[MACE-MPA-0 (machine-learned potential)] RbScSnBr6 (P312): conventional cell volume (Z = 1) = 374.8 Å³
[DFT (r2SCAN)] MoTiN₂ (P-6m2): unit-cell volume = 39.31 Å³, number of atoms in the cell = 4
[SevenNet-l3i5+D3(BJ) (machine-learned potential)] ordered ZrGe₀.₅Si₀.₅O₄ (I-4): unit-cell volume (24 atoms) = 247.9 Å³
[DFT-LDA] BiAlO3 (P21/m): conventional cell volume = 127.2 Å³, number of atoms in the cell = 10, volume per atom = 12.72 Å³
[r2SCAN+rVV10] NbTaNa₂Te₄ (P-6m2): cell volume = 199.4 Å³, number of formula units Z = 1
[SevenNet-0 (machine-learned potential)] SnNiPdZr (F-43m): unit-cell volume = 275.6 Å³, number of formula units Z = 4, volume per atom = 17.23 Å³
[DFT-LDA] HgMg₂SSe₂ (Cmc2₁): volume of the unit cell = 600.1 Å³, number of formula units Z = 4
[PET-OMat-S (machine-learned potential)] Ni₅Pt₃CoFe₃ (Pmmm): unit cell volume (Z = 1) = 144.8 Å³
[rev-vdW-DF2] SnMo₃S₈ (P-6m2): cell volume (Z = 1) = 226.9 Å³
[DFT (PBE)] Cd2Mg3S4Te (R3m): cell volume (hexagonal axes) = 782.2 Å³, number of formula units Z = 3, volume per atom = 26.07 Å³
[DFT-LDA] Ti (P6/mmm): unit cell volume (3 atoms) = 47.43 Å³
[hybrid DFT (HSE06)] AuScSe₂ (R-3m): volume of the unit cell (hexagonal axes, Z = 3) = 317.1 Å³, volume per atom = 26.43 Å³